Simulation summary

We ran r2SCAN meta-GGA on FeNi4Pd in C2/m, monoclinic and found that its elastic constant (C11) is 322 GPa, its elastic constant (C12) is 169 GPa, its elastic constant (C13) is 126 GPa, its elastic constant (C22) is 270 GPa, its elastic constant (C23) is 171 GPa and its elastic constant (C33) is 313 GPa.
When C14H13N3O8 in P-1, triclinic is calculated with r²SCAN+rVV10, the mean Bader charge (C) is 0.34 e, the mean Bader charge (H) is 0.38 e, the mean Bader charge (O) is -1.05 e and the mean Bader charge (N) is -0.45 e.
When a freestanding sheet of InSb2Se is calculated with mBEEF (remark: doubtful: it includes the strain energy of another functional's geometry), the energy of formation is -0.14 eV per atom.
When GeSi2Sn in P3m1, trigonal (-2% biaxial strain in the (10-10) plane) is calculated with HSE06 hybrid DFT, the calculated band gap is 0.00 eV.
We ran r²SCAN+rVV10 on BrCeClH in P63mc, hexagonal and found that its nearest neighbours (Ce–H) is 2.31 Å, its nearest neighbours (Ce–Cl) is 2.90 Å and its nearest neighbours (H–Br) is 3.02 Å.
When FMoTe3Ti in P3m1, trigonal is calculated with HSE06 hybrid DFT, the calculated band gap is 0.83 eV.
When the (110) surface of Zr5Sn5O14 in P1 is calculated with r²SCAN+U+rVV10, the surface energy is 0.70 J/m².
We ran r2SCAN meta-GGA on RbBiZnF6 in P-31c and found that its electron density of states mass is 1.2 m_e, its effective density of conduction states at 300 K is 3.1e+19 per cm³, its distance to the next conduction band is 0.21 eV, its hole mass is 9.3 m_e, its hole density of states mass is 21 m_e and its effective density of valence states at 300 K is 2.5e+21 per cm³.
We ran r²SCAN+rVV10 on Tl5BrCl4 in R-3m and found that its field gradient Vzz (Br) is 1.60 ×10²¹ V/m², its field gradient's asymmetry (Br) is 0.00, its quadrupole coupling size (Br) is 11.9 MHz and its highest NQR line (Br) is 5.96 MHz.
We ran r2SCAN meta-GGA on Cu3P in P63cm and found that its unscreened plasma energy of free electrons is 2.11 eV, its lowest plasmon is 18.42 eV, its sunlight absorbed by an opaque piece is 50 %, its daylight through a 10 nm film is 18 %, its width of hyperbolic range is 0.00 eV and its mean interband ε2 from 800 to 2500 nm is 17.
We ran r2SCAN meta-GGA on F6LiNaTh in P42nm, tetragonal and found that its energy above hull is 109 meV/atom, its cohesive energy is 5.30 eV/atom, its density is 4.76 g/cm³ and its formation energy with spin-orbit coupling is -3.756 eV/atom.
We ran HSE06 + spin-orbit coupling on electrons as charge carriers in KSrAsO4·8H2O in I41md, tetragonal and found that its Seebeck coefficient at 900 K (doping 1e+18 per cm³) is -556 μV/K, its Seebeck coefficient at 900 K (doping 1e+19 per cm³) is -360 μV/K and its Seebeck coefficient at 900 K (doping 1e+20 per cm³) is -174 μV/K.